Simulation summary

r²SCAN+rVV10 predicts that KAgZrTeSe2 [P21/m] has a DOS-weighted average of E − EF over occupied Te 5s states of -11.50 eV, a Te 5p orbital occupancy per atom of 4.7, a DOS-weighted average of E − EF over occupied Te 5p states of -2.79 eV, a Se 4p orbital occupancy per atom of 4.8 and a DOS-weighted average of E − EF over occupied Se 4p states of -3.41 eV.

r²SCAN gives Sc4C2Bi [R-3m] a DOS-weighted average of E − EF over occupied Bi 6p states of -3.29 eV.

r²SCAN+rVV10 gives AuSn3Se4 [I4/mmm] a DOS-weighted average of E − EF over occupied Se 4p states of -3.61 eV.

r²SCAN gives Sc5As4Te [Immm] a DOS-weighted average of E − EF over occupied Te 5s states of -12.65 eV, a Te 5p orbital occupancy per atom of 4.6 and a DOS-weighted average of E − EF over occupied Te 5p states of -4.25 eV.

r²SCAN+rVV10 gives CsLiPaTe4 [P21/m] a DOS-weighted average of E − EF over occupied Te 5s states of -11.05 eV, a Te 5p orbital occupancy per atom of 4.4 and a DOS-weighted average of E − EF over occupied Te 5p states of -2.57 eV.

r²SCAN+rVV10 predicts that Y6SbTe2Se3 [C2/m] has a DOS-weighted average of E − EF over occupied Te 5s states of -12.70 eV, a Te 5p orbital occupancy per atom of 4.6, a DOS-weighted average of E − EF over occupied Te 5p states of -4.31 eV, a Se 4p orbital occupancy per atom of 4.6 and a DOS-weighted average of E − EF over occupied Se 4p states of -5.32 eV.

r²SCAN predicts that Ni3Ga2Te2 [R-3m] has a DOS-weighted average of E − EF over occupied Te 5s states of -11.87 eV, a Te 5p orbital occupancy per atom of 4.1 and a DOS-weighted average of E − EF over occupied Te 5p states of -3.66 eV.

r²SCAN+rVV10 predicts that Ba2CaInTe5 [Cmc21] has a DOS-weighted average of E − EF over occupied Te 5s states of -9.86 eV, a Te 5p orbital occupancy per atom of 4.9 and a DOS-weighted average of E − EF over occupied Te 5p states of -1.31 eV.

r²SCAN+rVV10 predicts that La6SnS5 [C2/m] has a DOS-weighted average of E − EF over occupied Sn 5p states of -1.48 eV, a S 3p orbital occupancy per atom of 4.5 and a DOS-weighted average of E − EF over occupied S 3p states of -4.48 eV.

r²SCAN predicts that CoUSe3 [Pnma] has a DOS-weighted average of E − EF over occupied Se 4p states of -3.36 eV.

r²SCAN+rVV10 predicts that UTe2Br [C2/m] has a DOS-weighted average of E − EF over occupied Te 5p states of -2.24 eV, a Br 4p orbital occupancy per atom of 5.2 and a DOS-weighted average of E − EF over occupied Br 4p states of -3.80 eV.

r²SCAN predicts that PuRhBi [Pnma] has a DOS-weighted average of E − EF over occupied Bi 6s states of -11.40 eV, a Bi 6p orbital occupancy per atom of 3.1 and a DOS-weighted average of E − EF over occupied Bi 6p states of -3.23 eV.

r²SCAN gives Li4Np3VSe8 [R-3m] a DOS-weighted average of E − EF over occupied Se 4p states of -2.85 eV.

r²SCAN predicts that KYbS2 [R-3m] has a DOS-weighted average of E − EF over occupied S 3p states of -1.67 eV.

r²SCAN+rVV10 gives CrSbSe4 [C2/m] a DOS-weighted average of E − EF over occupied Se 4p states of -2.47 eV.

r²SCAN+rVV10 gives La6Ge2SbTe3 [C2/m] a DOS-weighted average of E − EF over occupied Ge 4p states of -1.24 eV, a Sb 5s orbital occupancy per atom of 1.5, a DOS-weighted average of E − EF over occupied Sb 5s states of -9.08 eV, a Sb 5p orbital occupancy per atom of 3.7, a DOS-weighted average of E − EF over occupied Sb 5p states of -2.19 eV and a Te 5s orbital occupancy per atom of 1.6.